Calculations on Ag5Cr2F12 (space group C2/m, No. 12) with r²SCAN+U yield a rms displacement along one axis at 0 K (Ag) of 0.048 Å, a rms displacement along one axis at 0 K (Cr) of 0.043 Å and a rms displacement along one axis at 0 K (F) of 0.070 Å.

Calculations on SrFeP2O7 (space group P21/c, No. 14) with r²SCAN+U yield a rms displacement along one axis at 0 K (Sr) of 0.042 Å, a rms displacement along one axis at 0 K (Fe) of 0.044 Å, a rms displacement along one axis at 0 K (P) of 0.041 Å and a rms displacement along one axis at 0 K (O) of 0.059 Å.

Calculations on PtSi2 (space group Pnnm, No. 58) with r2SCAN yield a rms displacement along one axis at 0 K (Pt) of 0.029 Å and a rms displacement along one axis at 0 K (Si) of 0.048 Å.

With r²SCAN+U, we obtain for natisite-type lithium vanadyl silicate a rms displacement along one axis at 0 K (Li) of 0.096 Å, a rms displacement along one axis at 0 K (V) of 0.038 Å, a rms displacement along one axis at 0 K (Si) of 0.040 Å and a rms displacement along one axis at 0 K (O) of 0.058 Å.